formula, space group, functional, calculated band gap [eV]
Hf2AlC MAX phase, "P6_3/mmc, No. 194", HSE03, 0.0